Computed values

[DFT-r2SCAN] CaY12Ni6 intermetallic (space group Im-3): spin-wave bandwidth = 28 meV
[DFT-r2SCAN] K2AgMnBr6 (potassium silver manganese bromide) (space group P21/c): spin-wave bandwidth = 55 meV